Simulation summary

According to r2SCAN+rVV10, AuCa8As5 (I-4, no. 82) has a number of electrons in occupied 5d states per Au atom of 9.9, a normalized first moment of the occupied Au 5d projected density of states about the VBM of -4.22 eV, a number of electrons in occupied 4s states per As atom of 1.8, a normalized first moment of the occupied As 4s projected density of states about the VBM of -9.40 eV, a number of electrons in occupied 4p states per As atom of 4.9 and a normalized first moment of the occupied As 4p projected density of states about the VBM of -1.27 eV. According to r2SCAN meta-GGA, K2LiN3H6 (P42/m, no. 84) has a number of electrons in occupied 3p states per K atom of 6.0, a normalized first moment of the occupied K 3p projected density of states about the VBM of -12.86 eV, a number of electrons in occupied 2p states per N atom of 4.5, a normalized first moment of the occupied N 2p projected density of states about the VBM of -2.50 eV, a number of electrons in occupied 1s states per H atom of 0.4 and a normalized first moment of the occupied H 1s projected density of states about the VBM of -5.73 eV. According to r2SCAN+U+rVV10, NiCu3Cl8 (C2/m, no. 12) has a number of electrons in occupied 3d states per Cu atom of 9.3, a normalized first moment of the occupied Cu 3d projected density of states about the VBM of -3.69 eV, a number of electrons in occupied 3d states per Ni atom of 8.3, a normalized first moment of the occupied Ni 3d projected density of states about the VBM of -3.34 eV, a number of electrons in occupied 3p states per Cl atom of 5.5 and a normalized first moment of the occupied Cl 3p projected density of states about the VBM of -2.53 eV. At the r2SCAN meta-GGA level, Al2GaRu3 (Cmmm, no. 65) shows a number of electrons in occupied 4d states per Ru atom of 7.6, a Ru 4d-band center vs. E_F (occupied states) of -2.12 eV, a number of electrons in occupied 4s states per Ga atom of 0.9, a Ga 4s-band center vs. E_F (occupied states) of -7.48 eV, a number of electrons in occupied 4p states per Ga atom of 2.1 and a Ga 4p-band center vs. E_F (occupied states) of -3.84 eV. According to r2SCAN meta-GGA, Cs2GeF4 (P21/m) has a number of electrons in occupied 5p states per Cs atom of 6.0, a normalized first moment of the occupied Cs 5p projected density of states about the VBM of -5.75 eV, a number of electrons in occupied 4s states per Ge atom of 1.5, a normalized first moment of the occupied Ge 4s projected density of states about the VBM of -3.48 eV, a number of electrons in occupied 4p states per Ge atom of 1.1 and a normalized first moment of the occupied Ge 4p projected density of states about the VBM of -2.42 eV. According to r2SCAN meta-GGA, PdY2La (Pnma, no. 62) has a number of electrons in occupied 5d states per La atom of 2.3, a La 5d-band center vs. E_F (occupied states) of -1.36 eV, a number of electrons in occupied 4f states per La atom of 0.1, a La 4f-band center vs. E_F (occupied states) of -1.53 eV, a number of electrons in occupied 4d states per Y atom of 1.9 and an Y 4d-band center vs. E_F (occupied states) of -1.28 eV. According to r2SCAN+rVV10, HgCdAsBr (Pmma) has a number of electrons in occupied 4p states per As atom of 4.3, a normalized first moment of the occupied As 4p projected density of states about the VBM of -1.63 eV, a number of electrons in occupied 4p states per Br atom of 5.7 and a normalized first moment of the occupied Br 4p projected density of states about the VBM of -2.41 eV. According to r2SCAN meta-GGA, Ta2FeCo (Amm2) has a number of electrons in occupied 5d states per Ta atom of 4.1, a Ta 5d-band center vs. E_F (occupied states) of -2.64 eV, a number of electrons in occupied 3d states per Fe atom of 6.9, a Fe 3d-band center vs. E_F (occupied states) of -1.78 eV, a number of electrons in occupied 3d states per Co atom of 7.8 and a Co 3d-band center vs. E_F (occupied states) of -2.16 eV. At the r2SCAN meta-GGA level, La2YbNiPt2Pb3 (Amm2) shows a number of electrons in occupied 5d states per La atom of 2.1, a La 5d-band center vs. E_F (occupied states) of -2.56 eV, a number of electrons in occupied 4f states per La atom of 0.2, a La 4f-band center vs. E_F (occupied states) of -1.92 eV, a number of electrons in occupied 5d states per Yb atom of 1.8 and an Yb 5d-band center vs. E_F (occupied states) of -3.45 eV. At the r2SCAN meta-GGA level, LaCuAlSi2 (I-4m2) shows a number of electrons in occupied 5d states per La atom of 2.4, a La 5d-band center vs. E_F (occupied states) of -2.97 eV, a number of electrons in occupied 4f states per La atom of 0.2, a La 4f-band center vs. E_F (occupied states) of -1.81 eV, a number of electrons in occupied 3d states per Cu atom of 9.7 and a Cu 3d-band center vs. E_F (occupied states) of -3.73 eV. According to r2SCAN+rVV10, Ag4SeS (I41md, no. 109) has a number of electrons in occupied 4d states per Ag atom of 9.8, a normalized first moment of the occupied Ag 4d projected density of states about the VBM of -4.02 eV, a number of electrons in occupied 4p states per Se atom of 4.9, a normalized first moment of the occupied Se 4p projected density of states about the VBM of -3.27 eV, a number of electrons in occupied 3p states per S atom of 4.9 and a normalized first moment of the occupied S 3p projected density of states about the VBM of -3.12 eV. At the r2SCAN meta-GGA level, FrPN2 (C2/c, no. 15) shows a number of electrons in occupied 3p states per P atom of 1.3, a normalized first moment of the occupied P 3p projected density of states about the VBM of -5.89 eV, a number of electrons in occupied 2p states per N atom of 4.4 and a normalized first moment of the occupied N 2p projected density of states about the VBM of -3.29 eV. According to r2SCAN meta-GGA, Co9MgY2 (R3m, no. 160) has a number of electrons in occupied 4d states per Y atom of 2.5, an Y 4d-band center vs. E_F (occupied states) of -2.70 eV, a number of electrons in occupied 3d states per Co atom of 7.8 and a Co 3d-band center vs. E_F (occupied states) of -2.70 eV. At the r2SCAN meta-GGA level, AlCu2Ni6Ca3 (R-3m, no. 166) shows a number of electrons in occupied 3d states per Ni atom of 9.0, a Ni 3d-band center vs. E_F (occupied states) of -1.58 eV, a number of electrons in occupied 3d states per Cu atom of 9.8, a Cu 3d-band center vs. E_F (occupied states) of -3.04 eV, a number of electrons in occupied 3p states per Al atom of 2.7 and an Al 3p-band center vs. E_F (occupied states) of -2.88 eV. According to r2SCAN+U, PuPaCdO6 (P42nm, no. 102) has a number of electrons in occupied 4d states per Cd atom of 9.9, a normalized first moment of the occupied Cd 4d projected density of states about the VBM of -6.40 eV, a number of electrons in occupied 6d states per Pa atom of 1.6, a normalized first moment of the occupied Pa 6d projected density of states about the VBM of -3.17 eV, a number of electrons in occupied 5f states per Pa atom of 1.5 and a normalized first moment of the occupied Pa 5f projected density of states about the VBM of -1.87 eV. At the r2SCAN+U level, Fe(NH3)2PO4 (Pnma) shows a number of electrons in occupied 2p states per N atom of 4.4, a normalized first moment of the occupied N 2p projected density of states about the VBM of -4.92 eV, a number of electrons in occupied 1s states per H atom of 0.4 and a normalized first moment of the occupied H 1s projected density of states about the VBM of -6.32 eV. At the r2SCAN meta-GGA level, Ga3Pd2Sc2 (C2/m, no. 12) shows a number of electrons in occupied 4p states per Ga atom of 2.4 and a Ga 4p-band center vs. E_F (occupied states) of -3.25 eV. According to r2SCAN+rVV10, C18H8BrCl2F3N4 (P-1) has a number of electrons in occupied 2p states per C atom of 2.6, a normalized first moment of the occupied C 2p projected density of states about the VBM of -5.21 eV, a number of electrons in occupied 1s states per H atom of 0.7, a normalized first moment of the occupied H 1s projected density of states about the VBM of -6.11 eV, a number of electrons in occupied 2p states per N atom of 3.3 and a normalized first moment of the occupied N 2p projected density of states about the VBM of -4.13 eV. At the r2SCAN+U level, Ca2MnGaO5 (Ima2) shows a number of electrons in occupied 2p states per O atom of 5.2 and an O 2p-band center vs. E_F (occupied states) of -3.57 eV. According to r2SCAN meta-GGA, Ta3CAs (Cmcm, no. 63) has a number of electrons in occupied 4p states per As atom of 3.6 and an As 4p-band center vs. E_F (occupied states) of -5.37 eV. According to r2SCAN meta-GGA, Pd9TiSc2 (P4/mmm, no. 123) has a number of electrons in occupied 3d states per Sc atom of 1.7, a Sc 3d-band center vs. E_F (occupied states) of -2.58 eV, a number of electrons in occupied 3d states per Ti atom of 2.6, a Ti 3d-band center vs. E_F (occupied states) of -2.48 eV, a number of electrons in occupied 4d states per Pd atom of 9.3 and a Pd 4d-band center vs. E_F (occupied states) of -2.86 eV. According to r2SCAN meta-GGA, Na2TeO4 (P21/c, no. 14) has a number of electrons in occupied 5s states per Te atom of 0.7, a normalized first moment of the occupied Te 5s projected density of states about the VBM of -9.23 eV, a number of electrons in occupied 5p states per Te atom of 1.3, a normalized first moment of the occupied Te 5p projected density of states about the VBM of -5.04 eV, a number of electrons in occupied 2p states per O atom of 5.1 and a normalized first moment of the occupied O 2p projected density of states about the VBM of -2.07 eV. At the r2SCAN meta-GGA level, SnGa4Ag (C2/m, no. 12) shows a number of electrons in occupied 4d states per Ag atom of 9.7, an Ag 4d-band center vs. E_F (occupied states) of -5.60 eV, a number of electrons in occupied 4s states per Ga atom of 1.3, a Ga 4s-band center vs. E_F (occupied states) of -5.66 eV, a number of electrons in occupied 4p states per Ga atom of 1.9 and a Ga 4p-band center vs. E_F (occupied states) of -3.59 eV. At the r2SCAN meta-GGA level, NpLaLi2O2Se2 (P4mm, no. 99) shows a number of electrons in occupied 5f states per Np atom of 4.2, a normalized first moment of the occupied Np 5f projected density of states about the VBM of -0.26 eV, a number of electrons in occupied 2p states per O atom of 4.7, a normalized first moment of the occupied O 2p projected density of states about the VBM of -4.70 eV, a number of electrons in occupied 4p states per Se atom of 5.0 and a normalized first moment of the occupied Se 4p projected density of states about the VBM of -3.26 eV.